Calculated properties

NaLiBeF4 (Pnma) by r2SCAN => conventional cell volume (Z = 4) 301.0 Å³
Ta2Pt9Ni (P4/mmm) by r2SCAN (remark: doubtful) => conventional cell volume 183.0 Å³, number of atoms in the cell 12
Eu2GdTaO6 (P21/c) by PBE => conventional cell volume 287.8 Å³, number of atoms in the cell 20, volume per atom 14.39 Å³
monoclinic YScTa$_2$O$_8$ (C2, monoclinic) by MACE-MPA-0 (machine-learned potential) => conventional cell volume 288.1 Å³, number of formula units Z 2, volume per atom 12.00 Å³
triclinic Ti$_4$Ta$_3$MoC$_6$ (P1, triclinic) by r2SCAN => conventional cell volume (Z = 1) 166.6 Å³
LuCoGaO4 (Cm) by CHGNet 0.3.0 (machine-learned potential) => conventional cell volume 171.3 Å³, number of atoms in the cell 14
Al2Pt (I4/mmm) by PET-OMat-S (machine-learned potential) => conventional cell volume (6 atoms) 91.90 Å³
tetragonal Sr$_2$PbSnO (P4/mmm, tetragonal) by r2SCAN => conventional cell volume (5 atoms) 132.6 Å³, volume per atom 26.53 Å³
trigonal Cd$_6$Hg$_2$Se$_5$Te$_3$ (P3m1, trigonal) by PBEsol => conventional cell volume 489.5 Å³, number of formula units Z 1, volume per atom 30.60 Å³
HfZr5GaBi2 (Amm2) by r2SCAN => conventional cell volume 408.2 Å³, number of formula units Z 2
orthorhombic PbSi$_5$C$_6$ (C222, orthorhombic) by PET-OMAD-S (machine-learned potential) => conventional cell volume (Z = 2) 273.4 Å³, volume per atom 11.39 Å³
Eu2Cu2In (Immm) by HSE06 => conventional cell volume 251.4 Å³, number of atoms in the cell 10, volume per atom 25.14 Å³